Simulation summary

When rhombohedral Sb2S2Se in No. 166 is calculated with HSE06+D3, the volume of the unit cell (hexagonal axes) is 380.3 Å³ and the number of formula units Z is 3. When orthorhombic CoPt2CuAl8 in No. 65 is calculated with PET-OMat-S (machine-learned potential), the volume of the conventional unit cell (24 atoms) is 401.7 Å³. When rhombohedral InGa5AlSb7 in No. 160 is calculated with HSE12s, the unit cell volume (hexagonal axes, 42 atoms) is 1251 Å³. When orthorhombic Al4PAs2Sb in No. 25 is calculated with rSCAN, the conventional cell volume is 189.6 Å³ and the number of atoms in the cell is 8. When orthorhombic InGaSeTe in No. 46 is calculated with DFT-r2SCAN, the cell volume is 457.6 Å³ and the number of formula units Z is 4. We ran DFT-PBE on rhombohedral EuSiF6 in No. 148 and found that its unit cell volume (hexagonal axes) is 409.2 Å³ and its number of atoms in the cell is 24. When orthorhombic GaAlSb2 in No. 25 is calculated with PET-OMAD-S+D3(BJ) (machine-learned potential), the conventional cell volume is 334.2 Å³ and the number of atoms in the cell is 12. When rhombohedral CuAlP2Se6 in No. 146 is calculated with r2SCAN+rVV10, the cell volume (hexagonal axes, Z = 3) is 691.8 Å³ and the volume per atom is 23.06 Å³. We ran r2SCAN+rVV10 on tetragonal Al2SeS2 in No. 109 and found that its unit cell volume is 480.0 Å³ and its number of atoms in the cell is 20. When YAlSe3 in Imma is calculated with SevenNet-0 (machine-learned potential), the unit cell volume (Z = 4) is 480.4 Å³. When orthorhombic Nb2PtAu in No. 65 is calculated with MACE-MPA-0 (machine-learned potential), the volume of the unit cell (Z = 2) is 136.0 Å³. We ran DFT-PBE on tetragonal Nd2SbO2 in No. 139 and found that its cell volume V is 215.6 Å³ and its number of formula units Z is 2. When monoclinic Cd2ZnS2Te in No. 8 is calculated with Stillinger-Weber (force field), the volume of the conventional unit cell (Z = 2) is 309.2 Å³. We ran DFT-PBEsol on cubic KAsN2 in No. 227 and found that its cell volume (32 atoms) is 521.7 Å³ and its volume per atom is 16.30 Å³. When RbSi in P3m1 is calculated with vdW-DF-cx, the unit-cell volume is 142.2 Å³ and the number of atoms in the cell is 4. When rhombohedral Ti3CoS6 in No. 148 is calculated with DFT-PBEsol, the cell volume (hexagonal axes) is 467.8 Å³ and the number of formula units Z is 3.